First-principles data

monoclinic KO3Cl, (010)-oriented surface, 11.2 Å thin film
functional: r²SCAN
surface ionization energy: 7.02 eV